Computed values

## amorphous Si57H30N13 at 2.088 g/cm³
r2SCAN+rVV10 results
remark: a learned potential made the glass; this method failed its lab check; its conductivities tend to be low
Allen-Feldman thermal conductivity at 300 K: 0.551 W/(m K)
thermal diffusivity at 300 K: 0.315 mm²/s

## glassy Ge–Te–Se (7 at.% Ge, 31 at.% Te and 62 at.% Se)
r2SCAN+rVV10 results
remark: a learned potential made the glass; this method failed its lab check; its conductivities tend to be low
Allen-Feldman thermal conductivity at 300 K: 0.134 W/(m K)
thermal diffusivity at 300 K: 0.108 mm²/s

## amorphous As37Ge31S32
r2SCAN+rVV10 results
remark: a learned potential made the glass; this method failed its lab check; its conductivities tend to be low
Allen-Feldman thermal conductivity at 300 K: 0.210 W/(m K)
thermal diffusivity at 300 K: 0.138 mm²/s

## glassy hafnium aluminum oxide (Al/(Hf+Al) = 0.16)
r2SCAN+rVV10 results
remark: a learned potential made the glass; this method failed its lab check; its conductivities tend to be low
Allen-Feldman thermal conductivity at 300 K: 0.859 W/(m K)
thermal diffusivity at 300 K: 0.335 mm²/s

## glassy InZnO (atomic ratio In:Zn:O = 28.6:14.3:57.1)
r2SCAN+rVV10 results
remark: a learned potential made the glass; this method failed its lab check; its conductivities tend to be low
Allen-Feldman thermal conductivity at 300 K: 0.791 W/(m K)
thermal diffusivity at 300 K: 0.311 mm²/s

## glassy Hf-Si-O-N (cation ratio Hf:Si = 70:30, N/(N+O) = 0.5)
r2SCAN+rVV10 results
remark: a learned potential made the glass; this method failed its lab check; its conductivities tend to be low
Allen-Feldman thermal conductivity at 300 K: 0.708 W/(m K)
thermal diffusivity at 300 K: 0.306 mm²/s

## glassy ZrTiLaO<sub>x</sub> (Zr:Ti:La = 50:42:8)
r2SCAN+rVV10 results
remark: a learned potential made the glass; this method failed its lab check; its conductivities tend to be low
Allen-Feldman thermal conductivity at 300 K: 1.03 W/(m K)
thermal diffusivity at 300 K: 0.402 mm²/s

## glassy Si-Al-Zr-O-N (cation ratio Si:Al:Zr = 70:22:8, N/(N+O) = 0.44)
r2SCAN+rVV10 results
remark: a learned potential made the glass; this method failed its lab check; its conductivities tend to be low
Allen-Feldman thermal conductivity at 300 K: 1.12 W/(m K)
thermal diffusivity at 300 K: 0.535 mm²/s

## glassy HfAlMgO<sub>x</sub> (Hf:Al:Mg = 57:24:19)
r2SCAN+rVV10 results
remark: a learned potential made the glass; this method failed its lab check; its conductivities tend to be low
Allen-Feldman thermal conductivity at 300 K: 0.861 W/(m K)
thermal diffusivity at 300 K: 0.337 mm²/s

## glassy Al-Si-O-N (cation ratio Al:Si = 56:44, N/(N+O) = 0.44)
r2SCAN+rVV10 results
remark: a learned potential made the glass; this method failed its lab check; its conductivities tend to be low
Allen-Feldman thermal conductivity at 300 K: 1.34 W/(m K)
thermal diffusivity at 300 K: 0.602 mm²/s

## glassy Hf-Sr-Sc-O-N (cation ratio Hf:Sr:Sc = 64:22:14, N/(N+O) = 0.18)
r2SCAN+rVV10 results
remark: a learned potential made the glass; this method failed its lab check; its conductivities tend to be low
Allen-Feldman thermal conductivity at 300 K: 0.720 W/(m K)
thermal diffusivity at 300 K: 0.315 mm²/s